compound & symmetry & functional & result \\
\hline
Li$_4$CrW$_2$SbO$_{12}$ & P1 & r²SCAN+U shifted to the HSE06 gap & direct absorption edge (α = 1 μm⁻¹) 3.45 eV; calculated offset of the absorption onset above the band gap 0.68 eV; direct absorption edge (α = 10 μm⁻¹) 4.08 eV; direct absorption coefficient at 589 nm 0.00 per μm; ideal solar cell efficiency for a 0.5 μm thick absorber with direct absorption only 1.7 % \\
CdS2O7 & P21/c & r²SCAN shifted to the HSE06 gap & direct absorption edge (α = 1 μm⁻¹) 7.19 eV; calculated offset of the absorption onset above the band gap 0.87 eV; direct absorption edge (α = 10 μm⁻¹) 7.81 eV; direct absorption coefficient at 589 nm 0.00 per μm; ideal solar cell efficiency for a 0.5 μm thick absorber with direct absorption only 0.0 % \\
Y$_2$HfO$_5$ & C2/c & r²SCAN shifted to the HSE06 gap & direct absorption edge (α = 1 μm⁻¹) 6.40 eV; calculated offset of the absorption onset above the band gap 0.16 eV; direct absorption edge (α = 10 μm⁻¹) 6.71 eV; direct absorption coefficient at 589 nm 0.00 per μm; ideal solar cell efficiency for a 0.5 μm thick absorber with direct absorption only 0.0 % \\
InNpO$_4$(OH)$_2$ & P$\bar{1}$ & r²SCAN shifted to the HSE06 gap & direct absorption edge (α = 1 μm⁻¹) 3.35 eV; calculated offset of the absorption onset above the band gap 0.22 eV; direct absorption edge (α = 10 μm⁻¹) 4.21 eV; direct absorption coefficient at 589 nm 0.00 per μm; ideal solar cell efficiency for a 0.5 μm thick absorber with direct absorption only 1.6 % \\
AgUBr$_5$ & C2/c & r²SCAN+rVV10 shifted to the HSE06 gap & direct absorption edge (α = 1 μm⁻¹) 3.10 eV; calculated offset of the absorption onset above the band gap 0.09 eV; direct absorption coefficient at 589 nm 0.00 per μm; ideal solar cell efficiency for a 0.5 μm thick absorber with direct absorption only 2.5 % \\
potassium zirconate & Pnma & r²SCAN shifted to the HSE06 gap & direct absorption edge (α = 1 μm⁻¹) 5.74 eV; calculated offset of the absorption onset above the band gap 0.46 eV; direct absorption edge (α = 10 μm⁻¹) 6.17 eV; direct absorption coefficient at 589 nm 0.00 per μm; ideal solar cell efficiency for a 0.5 μm thick absorber with direct absorption only 0.0 % \\
C17H23Cl2N3O2Zn & P1 & r²SCAN+rVV10 shifted to the HSE06 gap & direct absorption edge (α = 1 μm⁻¹) 3.99 eV; calculated offset of the absorption onset above the band gap 0.16 eV; direct absorption edge (α = 10 μm⁻¹) 4.15 eV; direct absorption coefficient at 589 nm 0.00 per μm; ideal solar cell efficiency for a 0.5 μm thick absorber with direct absorption only 0.0 % \\
Mg$_{30}$ZnNiO$_{32}$ & P4/mmm & r²SCAN+U shifted to the HSE06 gap & direct absorption edge (α = 1 μm⁻¹) 5.60 eV; calculated offset of the absorption onset above the band gap 0.35 eV; direct absorption edge (α = 10 μm⁻¹) 6.61 eV; direct absorption coefficient at 589 nm 0.00 per μm; ideal solar cell efficiency for a 0.5 μm thick absorber with direct absorption only 0.0 % \\
NaYIn$_2$Br$_6$ & R3 & r²SCAN+rVV10 shifted to the HSE06 gap & direct absorption edge (α = 1 μm⁻¹) 4.11 eV; calculated offset of the absorption onset above the band gap 0.07 eV; direct absorption edge (α = 10 μm⁻¹) 4.28 eV; direct absorption coefficient at 589 nm 0.00 per μm; ideal solar cell efficiency for a 0.5 μm thick absorber with direct absorption only 0.0 % \\
Ca$_3$MoN$_4$ & Pnma & r²SCAN shifted to the HSE06 gap & direct absorption edge (α = 1 μm⁻¹) 3.26 eV; calculated offset of the absorption onset above the band gap 0.33 eV; direct absorption edge (α = 10 μm⁻¹) 3.61 eV; direct absorption coefficient at 589 nm 0.00 per μm; ideal solar cell efficiency for a 0.5 μm thick absorber with direct absorption only 2.4 % \\
CaEuBr$_4$ & P2/m & r²SCAN+rVV10 shifted to the HSE06 gap & direct absorption edge (α = 1 μm⁻¹) 3.37 eV; calculated offset of the absorption onset above the band gap 0.04 eV; direct absorption edge (α = 10 μm⁻¹) 7.67 eV; direct absorption coefficient at 589 nm 0.00 per μm; ideal solar cell efficiency for a 0.5 μm thick absorber with direct absorption only 1.9 % \\
zavaritskite (BiOF) & P4/nmm & r²SCAN shifted to the HSE06 gap & direct absorption edge (α = 1 μm⁻¹) 5.15 eV; calculated offset of the absorption onset above the band gap 0.64 eV; direct absorption edge (α = 10 μm⁻¹) 5.69 eV; direct absorption coefficient at 589 nm 0.00 per μm; ideal solar cell efficiency for a 0.5 μm thick absorber with direct absorption only 0.0 % \\